Calculated properties

Cd7S3SeTe3 (R3m, no. 160)
functional: DFT (r2SCAN)
min. optical phonon freq. at Γ (imag. as negative): 17.35 cm^-1

W3Si4 (I4/mmm, no. 139)
functional: PET-OMat-S (machine-learned potential)
min. optical phonon freq. at Γ (imag. as negative): 116.4 cm^-1

Pb2SeTe (R-3m, no. 166)
functional: CHGNet 0.3.0 (machine-learned potential)
min. optical phonon freq. at Γ (imag. as negative): 11.42 cm^-1

LaPt4Al3 (R-3m), +1.5% biaxial strain in the (11-20) plane
functional: DFT (r2SCAN)
min. optical phonon freq. at Γ (imag. as negative): 62.92 cm^-1

XeF2 (I4/mmm, no. 139)
functional: r2SCAN+D3(BJ)
min. optical phonon freq. at Γ (imag. as negative): 116.7 cm^-1

In4PSb3 (R3m, no. 160)
functional: DFT (PBEsol)
min. optical phonon freq. at Γ (imag. as negative): 27.99 cm^-1

rock-salt TiC, [001] axis strained uniaxially by +0.75%
functional: HSE03
min. optical phonon freq. at Γ (imag. as negative): 511.3 cm^-1

NaCsPH (P3m1, no. 156), P = 1 GPa
functional: r2SCAN+D4
min. optical phonon freq. at Γ (imag. as negative): 95.26 cm^-1
mean electronic dielectric constant ε_∞: 4.268
long-wavelength index of refraction (isotropic average): 2.066

Sc4AuGa3 (P4/mmm)
functional: PET-MAD-S 1.6 (machine-learned potential)
min. optical phonon freq. at Γ (imag. as negative): -43.03 cm^-1

Ba3Sc4O9 (R-3)
functional: MACE-MPA-0 (machine-learned potential)
min. optical phonon freq. at Γ (imag. as negative): 51.95 cm^-1

Pd6MgSr (P4/mmm, no. 123)
functional: PET-MAD-S 1.6 (machine-learned potential)
min. optical phonon freq. at Γ (imag. as negative): 57.20 cm^-1

Sc2LuN (R-3m, no. 166)
functional: hybrid DFT (HSE06)
min. optical phonon freq. at Γ (imag. as negative): 48.67 cm^-1

SnRhTiLi (F-43m, no. 216)
functional: DFT (LDA)
min. optical phonon freq. at Γ (imag. as negative): 195.8 cm^-1

RuZr2Si2 (Immm, no. 71), [001] axis strained uniaxially by -0.5%
functional: DFT (PBEsol)
min. optical phonon freq. at Γ (imag. as negative): 149.8 cm^-1

Cu2GeO3 (Cc, no. 9)
functional: DFT (r2SCAN)
min. optical phonon freq. at Γ (imag. as negative): 61.13 cm^-1

HfNi5 (F-43m)
functional: DFT (PBEsol)
min. optical phonon freq. at Γ (imag. as negative): 115.6 cm^-1

Bi2O2S (P-3m1), +2% biaxial strain in the (0001) plane, other dimensions held
functional: DFT (r2SCAN)
min. optical phonon freq. at Γ (imag. as negative): 48.95 cm^-1

RhSrSi (P4/nmm, no. 129)
functional: SevenNet-0 (machine-learned potential)
remark: doubtful: it relaxed to a cell whose proportions differ from the given one's by over 8%
min. optical phonon freq. at Γ (imag. as negative): 80.37 cm^-1

VMgAgSO3 (P1, no. 1)
functional: DFT (r2SCAN)
min. optical phonon freq. at Γ (imag. as negative): 58.90 cm^-1

GaRhBa (P4/nmm, no. 129), at the lattice parameters of SrRhGa
functional: DFT (r2SCAN)
min. optical phonon freq. at Γ (imag. as negative): 62.87 cm^-1

InCdRhIr (F-43m, no. 216)
functional: PET-OMat-S (machine-learned potential)
min. optical phonon freq. at Γ (imag. as negative): 121.3 cm^-1

W5Mo4 (I4/mmm), at 2.5 GPa
functional: DFT (r2SCAN)
min. optical phonon freq. at Γ (imag. as negative): 121.5 cm^-1

Ca2BaO3 (Immm, no. 71), at the lattice parameters of BaSr2O3
functional: MACE-MPA-0 (machine-learned potential)
min. optical phonon freq. at Γ (imag. as negative): -141.0 cm^-1

TaAuO3 (R-3c, no. 167), at the lattice parameters of AgTaO3
functional: SevenNet-l3i5+D3(BJ) (machine-learned potential)
min. optical phonon freq. at Γ (imag. as negative): -46.88 cm^-1

AgBi4LaS8 (R3m, no. 160)
functional: PET-OMat-S (machine-learned potential)
min. optical phonon freq. at Γ (imag. as negative): 33.96 cm^-1

BeZnSe2 (I-42d, no. 122), under +3% shear between [110] and [001]
functional: DFT (r2SCAN)
min. optical phonon freq. at Γ (imag. as negative): 90.42 cm^-1
mean electronic dielectric constant ε_∞: 6.004
long-wavelength index of refraction (isotropic average): 2.450

AlZnLa (Imm2, no. 44), +2% (001) biaxial strain
functional: SevenNet-0 (machine-learned potential)
min. optical phonon freq. at Γ (imag. as negative): 47.42 cm^-1

SnGa2AuSr (Imm2, no. 44)
functional: DFT (PBEsol)
min. optical phonon freq. at Γ (imag. as negative): 40.45 cm^-1
electron-phonon coupling constant λ: 0.430
electronic mean free path ℓ at room temperature: 8.912 nm

CoSi2N2S2 (C2/m), at 2 GPa
functional: r2SCAN+rVV10
min. optical phonon freq. at Γ (imag. as negative): 104.6 cm^-1

beta-MoZnO4, -3% (100) biaxial strain
functional: DFT (PBEsol)
min. optical phonon freq. at Γ (imag. as negative): 103.0 cm^-1

Fe3Ni2 (Immm, no. 71)
functional: hybrid DFT (HSE06)
remark: doubtful: it relaxed to a cell whose proportions differ from the given one's by over 8%
min. optical phonon freq. at Γ (imag. as negative): 116.9 cm^-1

HfBa2S2Se2 (I4/mmm, no. 139), -1.2% (001) biaxial strain
functional: PET-OMat-S (machine-learned potential)
min. optical phonon freq. at Γ (imag. as negative): 57.52 cm^-1